Formula, Symmetry, Functional, Result
C10H8CoN6O4S2, P-1, r2SCAN+rVV10, molar heat capacity at constant volume at 50 K 78 J/(mol K); molar heat capacity at constant volume at 100 K 158 J/(mol K); molar heat capacity at constant volume at 200 K 270 J/(mol K); molar heat capacity at constant volume at 298 K 356 J/(mol K); molar heat capacity at constant volume at 600 K 536 J/(mol K); molar heat capacity at constant volume at 1000 K 642 J/(mol K)
YZr3N4, Cmmm, r²SCAN, convex hull distance ΔE_hull 22 meV per atom; E_coh 6.98 eV per atom; Fermi-level density of states 0.29 per eV per atom; band value of the electronic specific heat coefficient 5.36 mJ/(mol K²); density ρ 6.91 g/cm^3